{"compound": "MgScSbO₅", "space_group": "P2₁/c", "method": "r2SCAN+rVV10", "density ρ [g/cc]": 4.92, "energy relative to competing phases [meV/atom]": 21, "cohesion energy [eV atom⁻¹]": 5.61}
{"compound": "SrAg₂ZnF₈", "space_group": "P1̄", "method": "r2SCAN meta-GGA", "shear modulus G [GPa]": 22.4, "Young's modulus [GPa]": 58.6, "Poisson ratio (ν)": 0.31, "density ρ [g/cc]": 5.11, "bulk modulus [GPa]": 43.6, "Ranganathan–Ostoja-Starzewski anisotropy index": 2.6}
{"compound": "ZnInAlS₄", "space_group": "I4̄", "method": "r2SCAN meta-GGA", "electron–LO-phonon coupling constant α_e": 0.786, "electron polaron binding energy [meV]": 30, "m*_pol (electron) [m_e]": 0.31, "mean longitudinal optical phonon energy [meV]": 37}
{"compound": "VMo₂N₄", "space_group": "Pnnm", "method": "r2SCAN meta-GGA", "density ρ [g/cc]": 6.93, "energy relative to competing phases [meV/atom]": -9, "cohesion energy [eV atom⁻¹]": 5.78, "D(E_F) [per eV per atom]": 0.04}